Simulation summary

Crystal & Symmetry & System & Theory & Remark & Net magnetic moment [μB per atom] \\
\hline
CrGaSe$_{3}$ & Cmc2$_{1}$ & - & optB88-vdW & - & 0.60 \\
Te$_8$Tl$_3$UY$_3$ & R-3m, No. 166 & - & r2SCAN+rVV10 & - & 0.13 \\
Cr$_{2}$Pt$_{9}$In & P4/mmm & - & r2SCAN meta-GGA & - & 0.00 \\
LiBa$_{4}$Tl$_{3}$ & R$\bar{3}$m & - & r2SCAN meta-GGA & - & 0.00 \\
Ti5In2 & C2/m & - & r2SCAN meta-GGA & - & 0.00 \\
TiNbO$_{4}$ & I$\bar{4}$m2 & ε_[001] = -1%, uniaxial & GGA-PBEsol & - & 0.09 \\
YFeO$_{2}$(AsO$_{4}$) & P$\bar{1}$ & - & r2SCAN+U+rVV10 & - & 0.00 \\
CaGdSeS & P4mm & - & GGA-PBEsol & not the ground state & 1.71 \\
Ge$_{8}$H$_{24}$N$_{6}$NiO$_{4}$ & P$\bar{1}$ & - & MN15-L & - & 0.05 \\
PbYb2S4 & Pnma & - & r2SCAN+rVV10 & - & 0.12 \\
Zr$_{2}$Ti$_{3}$Ru & R$\bar{3}$m & - & r2SCAN meta-GGA & - & 0.00 \\
Bi3SbO7 & Cmcm & - & r2SCAN meta-GGA & - & 0.00 \\
K$_{2}$Nb$_{4}$O$_{11}$ & P1 & - & r2SCAN meta-GGA & - & 0.00 \\
Ba$_{2}$NbO$_{4}$ & I4/mmm & - & r2SCAN meta-GGA & - & 0.00 \\
BaGa$_{2}$B$_{2}$O$_{7}$ & Cmcm & - & r2SCAN meta-GGA & - & 0.00 \\
CrAg & P4/mmm & - & r2SCAN meta-GGA & - & 0.00 \\
Ge$_{9}$Si & R3m & - & r2SCAN meta-GGA & - & 0.00 \\
Cs$_{2}$Pu$_{2}$Cl$_{7}$ & Cmmm & - & r2SCAN+U & - & 1.00 \\
Be$_{7}$SiB$_{2}$C$_{2}$ & Fd$\bar{3}$m & - & r2SCAN meta-GGA & - & 0.00 \\
PdNiCu & I4mm & - & vdW-DF-cx & - & 0.21 \\
LiNiC$_{2}$O$_{6}$ & R$\bar{3}$ & - & PBEsol+SOC & - & 0.10 \\
Ra$_{3}$VO$_{5}$ & I4/mcm & - & r2SCAN+U & - & 0.00 \\
La3NpO7 & P-1 & - & r2SCAN+U & - & 0.18 \\
Cs$_{3}$Rb$_{2}$C$_{6}$ & C222$_{1}$ & - & r2SCAN+rVV10 & - & 0.00 \\